Calculated properties

As₂FeMg₂Rh (Ibam, #72); r²SCAN; unit cell volume: 398.9 Å³; number of atoms in the cell: 24
Cu₂Ge (P6̄2m, #189); r²SCAN; unit cell volume (9 atoms): 118.3 Å³